compound & symmetry & system & functional & remark & result \\
\hline
hexagonal YbPtIn & P-62m & - & r2SCAN & - & C11 142 GPa; C12 75.4 GPa; C13 79.4 GPa; C33 107 GPa; C44 44.6 GPa \\
monoclinic ZnBeTe2 & Cm & at T = 600 K & r2SCAN+rVV10 & - & frequency ω at which the normalized cumulative κ_L of 100 nm grains reaches 50% 58 cm⁻¹; frequency ω at which the normalized cumulative κ_L of 100 nm grains reaches 90% 111 cm⁻¹ \\
hexagonal Zr5Sn3B & P6_3/mcm & - & r2SCAN & - & room-temperature resistivity 58.0 μΩ cm \\
triclinic C12H20N2O6 & P-1 & - & r2SCAN+rVV10 & - & 2p orbital population per N atom (occupied states) 3.6; centroid of the occupied N 2p PDOS (E_VBM = 0) -4.81 eV \\
tetragonal Hf2ZrGeO8 & I-42m & - & r2SCAN & signs depend on the cell's orientation & SHG coefficient d14 2.62 pm/V \\
monoclinic Ba2SiO2S2 & P2_1/m & - & r2SCAN & - & C11 76.6 GPa; C12 32.2 GPa; C13 23.6 GPa; C22 103 GPa; C23 24.8 GPa; C33 68.4 GPa \\
sinoite (Si2N2O) & - & vacancy–O complex (Vac_N–O_N) & HSE06 & - & M_tot (q = +2) 0 μB; M_tot (q = 0) 0 μB; M_tot (q = -1) 1 μB; M_tot (q = -2) 0 μB \\
ZB InP & - & vacancy–Mg complex (Vac_In–Mg_In) & r2SCAN & Mg_In–v_In(0) can rearrange into a lower defect; the host may rearrange around Mg_In–v_In(0); Mg_In–v_In can rearrange into a lower defect & transition level (3−/0) above E_v 0.88 eV \\
Ca2Bi & I4/mmm & - & r2SCAN+rVV10 & - & Ca RMS displacement per axis at 298 K 0.115 Å; Bi RMS displacement per axis at 298 K 0.101 Å \\
MnCu3 & I4/mmm & - & r2SCAN & metallic, and in good metals electrons carry most of the heat & Pugh's ductility index (B/G) 2.22; P-wave velocity V_P 5.12 km/s; transverse sound velocity 2.72 km/s; average speed of sound 3.03 km/s; T_Debye 391 K; minimal lattice thermal conductivity (k_min) 1.1 W/(m K) \\
triclinic AlPS4 & P-1 & - & r2SCAN+rVV10 & - & effective mass of electrons 1.20 m₀ \\
monoclinic Ca4Fe3CrO10 & P2_1/c & - & r2SCAN+U & - & computed direct band gap 1.79 eV \\
triclinic C2H8Ag2ClN5O3S2 & P-1 & - & r2SCAN+rVV10 & - & formation energy relative to the convex hull 242 meV atom⁻¹; atomization energy per atom 3.86 eV per atom; crystallographic density D_x 2.87 g/cc \\
monoclinic Sb6Se2Te7 & Cm & free-standing 2D crystal, number of layers: 1 & HSEsol & - & computed smallest valence-to-conduction band gap at the same k-point 1.177 eV \\
monoclinic La6SbP3S2 & C2/m & - & r2SCAN+rVV10 & - & product of resistivity and electron mean free path along the least favourable axis 29.7 ×10⁻¹⁶ Ω m² \\
monoclinic ordered Mg0.5Hg0.5S0.75Se0.25 & C2/m & - & LDA & doubtful: it includes the strain energy of another functional's geometry & ΔH_f -1.02 eV per atom \\
orthorhombic Mg2Ag7Sn2Sb & Cmmm & - & r2SCAN & - & 4d orbital population per Ag atom (occupied states) 9.8; E_F-referenced center of mass of the occupied Ag 4d partial DOS -5.01 eV; 5s orbital population per Sn atom (occupied states) 1.7; E_F-referenced center of mass of the occupied Sn 5s partial DOS -7.45 eV; 5p orbital population per Sn atom (occupied states) 3.5; E_F-referenced center of mass of the occupied Sn 5p partial DOS -2.85 eV \\
calcium(111)/diamond-type carbon(001) stack & - & - & r2SCAN+rVV10 & this method failed its lab check & ideal work of separation (W_sep) 2.97 J m⁻²; effective work of adhesion min(W_sep, 2γ_metal) 1.12 J m⁻²; wetting angle θ 0 deg \\
Immm V3B4(001) on Pm-3m BaZrO3(100) & - & - & r2SCAN+rVV10 with HSE06 band edges & this method failed a lab check: a barrier's change between two metals on one substrate & electron injection barrier 1.76 eV; hole injection barrier 2.92 eV \\
triclinic BaAg2SiTeS3 & P1 & - & r2SCAN+rVV10 & - & C45 2.7 GPa; C46 -5.0 GPa; C56 -0.2 GPa \\
monoclinic Nb2SiTe4 & P2_1/c & Sb-on-Te substitution (Sb_Te), Wyckoff 4e, x = 0.44, y = 0.02, z = 0.62 & r2SCAN+rVV10 with HSE06 band edges & - & N_unpaired (q = 0) 1; N_unpaired (q = -1) 0.00 \\
rhombohedral BaSr(SeO4)2 & R-3 & - & HSE06 & - & ε_∞ 2.72; refractive index (RI) 1.65; refractive index anisotropy (Δn) 0.033; below-gap reflectance 0.060; electronic contribution to the polarizability 16.5 Å³ per formula unit \\
rhombohedral Ba2PCl(10-14) on tetragonal tin dioxide (100) & - & - & r2SCAN+rVV10 with HSE06 band edges & - & valence band offset of Ba2PCl with respect to SnO2 2.67 eV; conduction band offset of Ba2PCl with respect to SnO2 1.64 eV \\
cubic Na2AlOsO6 & Fm-3m & - & r2SCAN & - & computed band gap in the presence of spin-orbit coupling 0.00 eV \\
orthorhombic FeSbO4 & Cmmm & - & r2SCAN+U & - & frequency of the softest optical mode at the Brillouin-zone center 134 cm⁻¹ \\
hexagonal Sr2PdAuAs2 & P-6m2 & - & r2SCAN & - & shear elastic modulus 33.8 GPa; elastic modulus (E) 86.9 GPa; Poisson's ratio 0.28; crystallographic density D_x 7.17 g/cc; B 63.0 GPa; Ranganathan–Ostoja-Starzewski anisotropy index 0.40 \\
La0.5Y0.5Al0.75In0.25O3/yttrium scandate interface, coherently strained to (001)-oriented La0.5Bi0.5Al0.5Sc0.5O3 & - & - & a dielectric-dependent hybrid + spin-orbit coupling & this method failed a lab check: barrier for electrons & conduction band offset of YScO3 with respect to La0.5Y0.5Al0.75In0.25O3 0.229 eV \\
orthorhombic VNiAs & Pnma & - & r2SCAN & - & mean Bader charge on vanadium atoms 1.10 e; mean Bader charge on nickel atoms -0.16 e; mean Bader charge on arsenic atoms -0.95 e \\
orthorhombic Co5Ru & Amm2 & - & r2SCAN & - & magnetization 1.62 T; degree of spin polarisation at the Fermi energy -48 % \\
zircon-type GdVO4 & - & - & r2SCAN & - & F_vib(50 K) 70 meV atom⁻¹; F_vib(100 K) 68 meV atom⁻¹; F_vib(200 K) 58 meV atom⁻¹; F_vib(298 K) 41 meV atom⁻¹; F_vib(600 K) -48 meV atom⁻¹; F_vib(1000 K) -221 meV atom⁻¹ \\
ε-InSe & - & Zn-on-In substitution (Zn_In) (site 2 of 2), 1 in every 16 substituted & LDA & doubtful & net μ_spin per cell 0.000 μB; largest local magnetic moment (spin contribution) 0.000 μB \\
orthorhombic CuPtGaO4 & Imma & holes & HSE06 + spin-orbit coupling & - & (PF/τ)_max (300 K) 12 ×10¹⁰ W/(m K² s); (PF/τ)_max (600 K) 21 ×10¹⁰ W/(m K² s); (PF/τ)_max (900 K) 23 ×10¹⁰ W/(m K² s) \\